First-principles data

r2SCAN+rVV10 gives CuPt-ordered Ga$_{2}$AsP(01$\bar{1}$5) (remark: may be polar) a specific surface energy of 1.20 J m⁻².

r2SCAN meta-GGA predicts that Al$_{4}$Co$_{2}$Mn(0001) (R$\bar{3}$m, rhombohedral) (top layer Al, then Co) has a specific surface energy of 1.92 J m⁻².